Compound	Space group	System	Functional	Remark	Result
Ni₃TaSe₄	P4̄3m, #215	-	DFT (r2SCAN)	-	permittivity at 633 nm (ε1) 5.4; permittivity at 633 nm (ε2) 2.5
La4GeTe3	Cmmm	-	r2SCAN+rVV10	-	mean Bader charge (La) 1.54 e; mean Bader charge (Ge) -1.95 e; mean Bader charge (Te) -1.40 e
VHf₂S₂Se₄	P3̄m1, #164	-1.6% uniaxial deformation along [0001]	r2SCAN+rVV10	-	volume 22 Å³ per atom
GdScWO6	Pna21	-	hybrid DFT (HSE06)	-	calculated least direct gap 4.90 eV
KTmMnTe3	Cmcm	-	r2SCAN+rVV10	4f levels left out	energy above hull 1 meV/atom; density 5.55 g/cm³; net moment without 4f moments 0.00 μB per formula unit; formation energy with spin-orbit coupling -1.261 eV/atom
Ge(110) on top of MgAs₄(100)	-	-	r2SCAN+rVV10	-	work of separation 1.10 J/m²; shortest distance across 2.43 Å
cuprite-type silver oxide	-	holes	HSE06 + spin-orbit coupling	-	highest power factor over relaxation time (with a coefficient of at least 100 microvolt per K, 300 K) 3.1 ×10¹⁰ W/(m K² s)
MoW₄Nb	Cmm2, #35	(010) surface plane, film 13.4 angstroms in thickness	DFT-PBEsol	-	work function 4.8 eV